Simulation summary

Crystal & Theory & Remark & Harmonic heat capacity (500 K) [J/(g K)] & Harmonic heat capacity (600 K) [J/(g K)] \\
\hline
melt-quenched amorphous Nb$_2$O$_5$-HfO$_2$-La$_2$O$_3$ (40 mol% HfO$_2$ and 20 mol% La$_2$O$_3$, balance Nb$_2$O$_5$) & r2SCAN+rVV10 & a learned potential made the glass & 0.436 & 0.450 \\